DFT results

When monoclinic cobalt aluminum silicide CoAlSi (space group #11) is calculated with r2SCAN, the volume of the conventional unit cell (Z = 2) is 80.34 Å³ and the volume per atom is 13.39 Å³.

We ran PBEsol on tetragonal intermetallic PdPtCu₄Zn₆ (space group #139) and found that its volume of the conventional unit cell is 307.9 Å³, its number of formula units Z is 2 and its volume per atom is 12.83 Å³.

We ran r2SCAN on monoclinic lithium magnesium iridium oxide Li₄MgIrO₆ (space group #5) and found that its volume of the conventional unit cell is 214.6 Å³ and its number of atoms in the cell is 24.

When cubic erbium chromium oxide ErCr₇O₁₂ (space group #204) is calculated with PBE+U, the volume of the conventional unit cell (40 atoms) is 417.6 Å³.

When orthorhombic intermetallic YbPdZn (space group #62) is calculated with PBEsol, the volume of the conventional unit cell (Z = 4) is 225.0 Å³.

We ran r2SCAN+rVV10 on monoclinic CuOF₂ (space group #12) and found that its volume of the conventional unit cell (Z = 4) is 199.0 Å³.

When orthorhombic magnesium zinc sulfide MgZnS₂ (space group #33) is calculated with r2SCAN, the volume of the conventional unit cell is 337.9 Å³, the number of atoms in the cell is 16 and the volume per atom is 21.12 Å³.

When YTaO4 (space group I41md) is calculated with PBE, the volume of the conventional unit cell (24 atoms) is 322.9 Å³.

We ran r2SCAN on rhombohedral intermetallic Mn₂Pd₄InSn (space group #166) and found that its volume of the conventional unit cell (hexagonal axes) is 390.2 Å³ and its number of atoms in the cell is 24.

When triclinic zirconium molybdenum sulfide ZrMo₆S₈ (space group #1) is calculated with r2SCAN, the volume of the conventional unit cell is 277.8 Å³ and the number of formula units Z is 1.

When CuInSn2O6 (space group R3) is calculated with MACE-MPA-0 (machine-learned potential), the volume of the conventional unit cell (hexagonal axes, 30 atoms) is 383.8 Å³.

When tetragonal intermetallic SrPdPtSn₂ (space group #119) is calculated with r2SCAN, the volume of the conventional unit cell is 239.0 Å³, the number of formula units Z is 2 and the volume per atom is 23.90 Å³.

When trigonal cesium lithium aluminum fluoride Cs₂LiAlF₆ (space group #164) is calculated with r2SCAN, the volume of the conventional unit cell is 165.0 Å³, the number of formula units Z is 1 and the volume per atom is 16.50 Å³.

We ran vdW-DF-cx on antiperovskite Ti₃InN and found that its volume of the conventional unit cell (5 atoms) is 72.57 Å³.

We ran optB86b-vdW on Ti2WAl3 (space group R-3m) and found that its volume of the conventional unit cell (hexagonal axes, Z = 3) is 291.3 Å³.

When MgSn2Bi2 (space group Cmc21) is calculated with r2SCAN (remark: doubtful: it relaxed to a cell whose proportions differ from the given one's by over 8%), the volume of the conventional unit cell is 608.9 Å³, the number of formula units Z is 4 and the volume per atom is 30.45 Å³.